Sc4TiIn3 (space group I4/mmm) | r²SCAN | log moment slope with log volume: 0.40 | hydrostatic bulk modulus: 74.8 GPa
CrFeCoGe (space group Imm2) | r²SCAN | log moment slope with log volume: 1.71 | hydrostatic bulk modulus: 168 GPa
ordered Cr2In0.5Ga0.5C (space group P-6m2) | r²SCAN | log moment slope with log volume: 1.34 | hydrostatic bulk modulus: 124 GPa
Sc2MnPd9 (space group P4/mmm) | r²SCAN | log moment slope with log volume: 0.15 | hydrostatic bulk modulus: 158 GPa
CoNi5 (space group P4/mmm) | r²SCAN | log moment slope with log volume: 0.53 | hydrostatic bulk modulus: 223 GPa
Sc2Co3Ge (space group P6_3/mmc) | r²SCAN | log moment slope with log volume: 1.28 | hydrostatic bulk modulus: 130 GPa
NbFe4B2 (space group Cmmm) | r²SCAN | log moment slope with log volume: 0.91
CrZr3Se8 (space group R-3m) | r2SCAN+rVV10 | log moment slope with log volume: 0.23 | hydrostatic bulk modulus: 30.2 GPa